Computed values

K2MnI6 in Fm-3m, #225 was studied in MS1 (remark: another spin order may be lower), where its net moment equals 3.00 μB/formula unit. Within r2SCAN, lithium tetrafluoroberyllate (Li2BeF4) in P63, #173 is found to have a net moment of 0.00 μB/formula unit. Within r2SCANh, SrCu2O2 in I41/amd, #141 is found to have a net moment of 0.00 μB/formula unit. U4Os7Ge6 in Im-3m was studied in r2SCAN, where its net moment equals 7.33 μB/formula unit. Within RPBE, LaMnSi2 in Cmcm, #63 (remark: other calculations of this phase find no net moment) is found to have a net moment of 1.88 μB/formula unit. Pd2OCl2 in I41/amd was studied in HSE06, where its net moment equals 0.00 μB/formula unit. BaSrAg2In2 in P-3m1, #164 was studied in r2SCAN, where its net moment equals 0.00 μB/formula unit. Within r2SCAN+U, Rb2KVF6 in P-1, #2 is found to have a net moment of 2.0 μB/formula unit. Within r2SCAN+rVV10, LaRuSi3 in I4mm is found to have a net moment of 0.00 μB/formula unit. LiCu3S3 in R3m, #160 was studied in r2SCAN, where its net moment equals 0.00 μB/formula unit. TiWC2 in I41/amd was studied in r2SCAN, where its net moment equals 0.00 μB/formula unit. Within r2SCAN, CoIn2O4 in Fd-3m is found to have a net moment of 0.00 μB/formula unit.